formula & symmetry & functional & unit cell volume [Å³] & number of formula units Z \\
\hline
VWMoMn & P4/nmm, No. 129 & DFT-PBEsol & 108.4 & 2 \\